Within GGA-PBEsol, ThCr2Si2-type SrCo2Si2 (space group I4/mmm) is found to have a cell volume V (Z = 2) of 158.9 Å³ and a volume per atom of 15.89 Å³.

Within GGA-PBEsol, CaPdAgSn2 (space group C2) is found to have a cell volume V (Z = 6) of 697.3 Å³ and a volume per atom of 23.24 Å³.

Within HSE, rock-salt tin monoarsenide is found to have a cell volume V (8 atoms) of 188.4 Å³ and a volume per atom of 23.55 Å³.

Within HSE, orthorhombic TiVO4 (space group P212121, no. 19) is found to have a cell volume V of 249.3 Å³ and a number of atoms in the cell of 24.